- beryllium diphosphide in P2$_1$/c, monoclinic: r²SCAN band gap pressure coefficient -17.0 meV/GPa, calculated change in band gap per unit volumetric strain 1.48 eV, calculated direct band gap deformation potential ∂E$_g$,dir/∂ln V 1.12 eV, bulk modulus B 86.8 GPa
- MgSn3As2Br2 in P-3m1: r2SCAN+rVV10 volume per atom 26.1 Å^3/atom
- La6UO12 in R-3, +0.5% biaxial strain in the (0001) plane: PET-MAD-S 1.6+D3(BJ) (machine-learned potential) strain energy E$_s$ 0.570 meV per atom, average in-plane normal stress (+ tensile, − compressive) 1.103 GPa
- hafnon (hafnium orthosilicate), vacancy on the Si sublattice complexed with Si-site P: HSE (remark: P_Si–v_Si(+1) can rearrange into a lower defect; P_Si–v_Si can rearrange into a lower defect; shallow levels aren't counted) most positive stable net charge 1 e
- SrAgRhF$_6$ in P312, trigonal: r²SCAN band gap pressure coefficient 1.3 meV/GPa, calculated change in band gap per unit volumetric strain -0.07 eV, calculated direct band gap deformation potential ∂E$_g$,dir/∂ln V -0.26 eV, bulk modulus B 55.8 GPa
- ZrTiC in Imma, orthorhombic: GGA-PBEsol elastic shear modulus 78 GPa, E 198 GPa
- Ca$_3$Fe$_6$Sn$_2$O$_{16}$ in Pm, monoclinic: r2SCAN+U n(O 2p) per atom summed over filled states 5.2, occupied O 2p band center relative to the valence band maximum -3.15 eV
- RbAgPtBr$_6$ in P312, trigonal: HSE calculated electronic band gap 2.09 eV
- TaHf2C2 in R-3m: r²SCAN D(E) averaged from about 0.2 eV below to about 0.2 eV above E$_F$ 0.660 states/eV per atom
- In4Al3Sb4As3 in Imm2: r²SCAN effective mass of electrons 0.05 m0
- Mg$_2$SiSe$_4$ in I$\bar{4}$2m, tetragonal: r2SCAN+rVV10 isochoric specific heat capacity (298 K) 0.401 J/(g K)
- Cs$_2$SrPuO$_4$ in P2/m, monoclinic: HSE calculated minimum direct band gap 3.06 eV
- Na2YAgI5Br in P1: GGA-PBEsol lowest optical phonon frequency at Γ (imaginary shown as negative) 23.09 1/cm
- selenium monosulfide in C2, monoclinic: r2SCAN+rVV10 and r2SCAN (remark: signs depend on the cell's orientation) piezoelectric charge constant (d$_{14}$) -12.9 pC/N, piezoelectric charge constant (d$_{16}$) -2.9 pC/N, piezoelectric charge constant (d$_{21}$) 1.1 pC/N, piezoelectric charge constant (d$_{22}$) -1.6 pC/N, piezoelectric charge constant (d$_{23}$) -3.6 pC/N, piezoelectric charge constant (d$_{25}$) -32.4 pC/N
- yttrium thiophosphate in P$\bar{1}$, triclinic, absolute temperature 300 K: r2SCAN+rVV10 median group velocity of heat-carrying phonons along the direction of highest thermal conductivity 2.0 km s⁻¹, median heat-carrier lifetime in the most thermally conductive direction 12 ps
- InNbF$_6$ in R$\bar{3}$, rhombohedral: r²SCAN effective mass of electrons 8.40 m0
- Sr$_4$FeNbO$_8$ in Cmmm, orthorhombic: r2SCAN+U phonon cut-off frequency ν$_{max}$ 835 1/cm, average phonon wavenumber 285 1/cm, Debye temperature from the mean phonon frequency 547 K, widest gap in the phonon density of states 16 1/cm, zero-point vibrational energy (ZPVE) 53.1 meV per atom, isochoric specific heat capacity (298 K) 0.463 J/(g K)
- Ni$_2$RhCu in P4/mmm, tetragonal: r²SCAN plasma frequency ω$_p$ 6.23 eV, root-mean-square Fermi velocity 5.38 ×10⁵ m/s, bulk resistivity × electron mean free path 7.68 ×10⁻¹⁶ Ω m², minimum plasma frequency 5.76 eV, maximum Drude plasma frequency 6.45 eV, ρλ along the most favorable axis 6.87 ×10⁻¹⁶ Ω m²
- Ge$_3$In$_2$Te$_6$ in R$\bar{3}$m, rhombohedral: DFT-LDA D(E) averaged from about 0.4 eV below to about 0.4 eV above E$_F$ 0.308 states/eV per atom
- Cs$_2$TlInF$_6$ in Fm$\bar{3}$m, cubic: r²SCAN bulk modulus K 38 GPa
- YCrTeO$_6$ in P$\bar{3}$1c, trigonal: HSE calculated minimum direct band gap 4.64 eV
- TlCuMnCl6 in C2: r2SCAN+U+rVV10 occupied Mn 3d band center relative to the valence band maximum -3.98 eV, n(Cl 3p) per atom summed over filled states 5.5, occupied Cl 3p band center relative to the valence band maximum -2.52 eV
- Ba$_4$In$_6$O$_{13}$ in Iba2, orthorhombic: r2SCAN shifted to the HSE06 gap long-wavelength index of refraction 2.02, ε$_{inf}$ 4.06, refractive index at a wavelength of 589 nm 2.10, long-wavelength birefringence 0.056, birefringence Δn at 589 nm 0.065, photon energy hν at the 1 per micron onset of direct absorption 2.73 eV
- SnSb2Te3 in P3m1: r2SCAN+rVV10 calculated electronic band gap 0.00 eV